Computed values

When Mg70Cu28.5Au1.5 amorphous alloy (at.%) is calculated with r²SCAN (remark: a learned potential made the glass), the Kubo-Greenwood resistivity at 300 K is 69.7 μΩ cm.
We ran r²SCAN on Ti58Ca24La12W6 amorphous alloy (at.%) (remark: a learned potential made the glass; the alloy has partly unmixed) and found that its Kubo-Greenwood resistivity at 300 K is 203 μΩ cm.
When amorphous Cu46Zr46Al8 is calculated with r²SCAN (remark: a learned potential made the glass), the Kubo-Greenwood resistivity at 300 K is 172 μΩ cm.
When amorphous Zr80Cu20 is calculated with r²SCAN (remark: a learned potential made the glass), the Kubo-Greenwood resistivity at 300 K is 158 μΩ cm.